## (3 2 1)-oriented Cd₁₁Ba surface in No. 141
r²SCAN results
specific surface energy: 0.71 J/m²

## (21̄1̄4)-oriented AlIBr₂ surface in No. 151
r²SCAN results
specific surface energy: 0.03 J/m²

## (1 0 0)-oriented Ga₃In₂As₄Sb surface in No. 119, 6.3-Å-thick slab
PBEsol results
specific surface energy: 0.60 J/m²

## (3 1 1̄)-oriented PrK₂SbS₄ surface in No. 5
r²SCAN results
specific surface energy: 0.38 J/m²

## (112̄0)-oriented RbBrF₂ surface in No. 166, 9.1-Å-thick slab
PET-MAD-S 1.6 (machine-learned potential) results
specific surface energy: 0.18 J/m²

## (1 0 0)-oriented PdFe₄Mn₃ surface in No. 99
r²SCAN results
specific surface energy: 1.90 J/m²

## (1 1 0)-oriented OsV surface in No. 221, OsV-terminated, with OsV beneath
r²SCAN results
specific surface energy: 2.88 J/m²

## (1 0 0)-oriented Mo₃Y₂Sr₃O₆N₆ surface in No. 206
r²SCAN results
remark: may be polar
specific surface energy: 1.53 J/m²

## TiPdSi in Pnma, (010) surface, 5.6 Å film
PBEsol results
specific surface energy: 2.47 J/m²

## (0 1 0)-oriented MoScO₃ surface in No. 62
r²SCAN results
remark: perhaps lowered by a distortion
specific surface energy: 1.52 J/m²

## (112̄2)-oriented Th₂AsON surface in No. 156
r2SCAN+rVV10 results
specific surface energy: 1.52 J/m²

## MgAl5O7N in R3m, (02-21) surface
r²SCAN results
specific surface energy: 2.07 J/m²

## (0001)-oriented ZnLa₃N surface in No. 167, terminated by half a plane of N, with La₃Zn beneath
r2SCAN+rVV10 results
specific surface energy: 1.13 J/m²

## (1 0 0)-oriented YOF surface in No. 62, F-terminated, with Y beneath
r²SCAN results
specific surface energy: 1.14 J/m²

## (1 3 1̄)-oriented Ga₁₆In₇TlN₂₄ surface in No. 6
r²SCAN results
specific surface energy: 1.68 J/m²

## (1 0 0)-oriented Al₁₂Fe₇ surface in No. 2
PBEsol results
specific surface energy: 1.95 J/m²

## (1 0 1)-oriented cotunnite-type ZrO₂ surface
r²SCAN results
specific surface energy: 1.38 J/m²
experimental value: ZrO2 (monoclinic, P21/c): mean surface energy = 1.9 J/m² (surface enthalpy, derived from experimental data)

## (0 0 1)-oriented monoclinic ErO₂H surface, O-terminated, with H beneath
r²SCAN results
specific surface energy: 0.43 J/m²

## (1 1 0)-oriented ZnMg₂N₂ surface in No. 139, 8.8-Å-thick slab
r2SCAN+D3(BJ)-ATM results
specific surface energy: 0.88 J/m²

## (1 3 0)-oriented RaSbO₂Br surface in No. 63
r2SCAN+rVV10 results
specific surface energy: 0.44 J/m²

## (1 0 2)-oriented AlMgCaPN₄ surface in No. 82
r²SCAN results
specific surface energy: 2.05 J/m²

## (1 1 0)-oriented PdP₂ surface in No. 15, terminated by half a plane of Pd, with P beneath
r²SCAN results
specific surface energy: 1.38 J/m²

## (1 0 6)-oriented Sn₂Mg₂Ba surface in No. 129, Mg₃Sn-terminated, with MgSn₃ beneath
r²SCAN results
specific surface energy: 0.65 J/m²

## (1 1 1)-oriented PtS surface in No. 84
r²SCAN results
specific surface energy: 1.21 J/m²